Crystal & Space group & Case & Theory & Remark & Result \\
\hline
magnesium mercury cadmium sulfide Mg$_{2}$HgCdS$_{4}$ & P-42m & temperature: 300 & Boltzmann equation in r2SCAN & - & mean κ$_{lat}$ at T = 300 K obtained by solving the phonon Boltzmann equation with r2SCAN force constants 3.78 W/(m K); κ$_{lat}$ along the lowest-conductivity axis (T = 300 K, r²SCAN) 2.40 W/(m K); r2SCAN anisotropy ratio (max/min) of the lattice thermal conductivity κ$_{L}$ at 300 K 1.9; mode-averaged phonon linewidth normalized by frequency at 300 K with the r2SCAN meta-GGA 2.2 %; relative coherence contribution to the lattice thermal conductivity at 300 K (BTE, r2SCAN) 3.44 % \\
AsSb$_{9}$SiZn$_{11}$ & P1 & temperature: 300 & Boltzmann equation in r2SCAN & - & mean κ$_{lat}$ at T = 300 K obtained by solving the phonon Boltzmann equation with r2SCAN force constants 1.64 W/(m K); worst-direction phonon thermal conductivity k$_{ph}$ at 300 K (Boltzmann transport, r2SCAN) 1.46 W/(m K); lattice thermal conductivity anisotropy ratio κ$_{max}$/κ$_{min}$ at 300 K (BTE, r2SCAN) 1.26; mean relative phonon linewidth at 300 K (BTE, r2SCAN) 5.02 %; relative coherence contribution to the lattice thermal conductivity at 300 K (BTE, r2SCAN) 12.90 % \\
MgIn2GeN4 & Pmn21 & temperature: 300 & Boltzmann equation in r2SCAN+rVV10 & - & mean κ$_{lat}$ at T = 300 K obtained by solving the phonon Boltzmann equation with r2SCAN force constants 45.97 W/(m K); worst-direction phonon thermal conductivity k$_{ph}$ at 300 K (Boltzmann transport, r2SCAN) 43.07 W/(m K); lattice thermal conductivity anisotropy ratio κ$_{max}$/κ$_{min}$ at 300 K (BTE, r2SCAN) 1.17; average frequency-normalised phonon broadening at 300 K from r2SCAN including dispersion interactions 0.4 %; relative coherence contribution to the lattice thermal conductivity at 300 K (BTE, r2SCAN) 0.25 % \\
AgP$_{3}$Si$_{2}$ & Cc & temperature: 300 & Boltzmann equation in r2SCAN+rVV10 & - & mean κ$_{lat}$ at T = 300 K obtained by solving the phonon Boltzmann equation with r2SCAN force constants 9.35 W/(m K); mean relative phonon linewidth at 300 K (BTE, r2SCAN) 0.95 %; relative coherence contribution to the lattice thermal conductivity at 300 K (BTE, r2SCAN) 1.27 % \\
sodium magnesium antimonide NaMgSb & P4/nmm & temperature: 300 & Boltzmann equation in r2SCAN+rVV10 & - & mean κ$_{lat}$ at T = 300 K obtained by solving the phonon Boltzmann equation with r2SCAN force constants 2.77 W/(m K); worst-direction phonon thermal conductivity k$_{ph}$ at 300 K (Boltzmann transport, r2SCAN) 1.86 W/(m K); lattice thermal conductivity anisotropy ratio κ$_{max}$/κ$_{min}$ at 300 K (BTE, r2SCAN) 1.73; mean relative phonon linewidth at 300 K (BTE, r2SCAN) 3.13 %; relative coherence contribution to the lattice thermal conductivity at 300 K (BTE, r2SCAN) 3.26 % \\
Ge$_{2}$Se$_{3}$ & R-3m & - & Boltzmann equation in r2SCAN+D4 & without scattering by electrons; metallic, and in good metals electrons carry most of the heat; the lattice part leaves out scattering by electrons, so may be too high & mean κ$_{lat}$ at T = 300 K obtained by solving the phonon Boltzmann equation with r2SCAN force constants 2.77 W/(m K); worst-direction phonon thermal conductivity k$_{ph}$ at 300 K (Boltzmann transport, r2SCAN) 0.68 W/(m K); κ$_{lat}$ anisotropy (most conductive over least conductive direction) at T = 300 K in r2SCAN with a dispersion correction 5.62 \\
magnesium mercury selenide Mg$_{3}$Hg$_{2}$Se$_{5}$ & Imm2 & temperature: 300 & Boltzmann equation in r2SCAN & - & mean κ$_{lat}$ at T = 300 K obtained by solving the phonon Boltzmann equation with r2SCAN force constants 1.35 W/(m K); κ$_{lat}$ along the lowest-conductivity axis (T = 300 K, r²SCAN) 0.96 W/(m K); lattice thermal conductivity anisotropy ratio κ$_{max}$/κ$_{min}$ at 300 K (BTE, r2SCAN) 2.13; mean relative phonon linewidth at 300 K (BTE, r2SCAN) 3.60 %; relative coherence contribution to the lattice thermal conductivity at 300 K (BTE, r2SCAN) 9.26 % \\
zinc-blende MgSe & F-43m & temperature: 300 & Boltzmann equation in r2SCAN & - & mean κ$_{lat}$ at T = 300 K obtained by solving the phonon Boltzmann equation with r2SCAN force constants 26.88 W/(m K); κ$_{lat}$ along the lowest-conductivity axis (T = 300 K, r²SCAN) 26.9 W/(m K); lattice thermal conductivity anisotropy ratio κ$_{max}$/κ$_{min}$ at 300 K (BTE, r2SCAN) 1.00; mean relative phonon linewidth at 300 K (BTE, r2SCAN) 0.74 %; relative coherence contribution to the lattice thermal conductivity at 300 K (BTE, r2SCAN) 0.65 % \\
barium indium selenide BaIn$_{4}$Se$_{7}$ & Pc & temperature: 300 & Boltzmann equation in r2SCAN+rVV10 & - & mean κ$_{lat}$ at T = 300 K obtained by solving the phonon Boltzmann equation with r2SCAN force constants 0.37 W/(m K); worst-direction phonon thermal conductivity k$_{ph}$ at 300 K (Boltzmann transport, r2SCAN) 0.29 W/(m K); lattice thermal conductivity anisotropy ratio κ$_{max}$/κ$_{min}$ at 300 K (BTE, r2SCAN) 1.86; mean relative phonon linewidth at 300 K (BTE, r2SCAN) 4.00 %; relative coherence contribution to the lattice thermal conductivity at 300 K (BTE, r2SCAN) 37.58 % \\